Simulation summary

| Compound | Symmetry | Case | Theory | Result |
|---|---|---|---|---|
| Hf2Ir2Zn | P4/mbm | - | WC | density of electronic states g(E) within roughly 0.2 eV on either side of the Fermi level 0.695 states/eV per atom |
| MgIn8 | I4/mmm | (001) surface, 4.9 Å film | GGA-PBEsol | density of electronic states g(E) within roughly 0.2 eV on either side of the Fermi level 0.694 states/eV per atom |
| MgTlO6Cl | P312 | - | GGA-PBEsol | density of electronic states g(E) within roughly 0.2 eV on either side of the Fermi level 0.503 states/eV per atom; G_VRH 31.16 GPa; E_VRH 85.70 GPa; elastic stiffness c11 215.0 GPa; elastic stiffness c12 109.5 GPa; elastic stiffness c13 56.58 GPa |
| Pb₂MgSn₂Se₅ | R3̄m | cell parameters taken from Pb₂MgSn₂S₅ | mBEEF | density of electronic states g(E) within roughly 0.2 eV on either side of the Fermi level 0.029 states/eV per atom |